First-principles data

- amorphous MgTiO3 on Si: DFT (r2SCAN) (remark: a learned potential made the glass; this method failed its lab check) ρ (insulator) 3.357 g cm⁻³, electronic contribution to the insulator's dielectric constant 3.924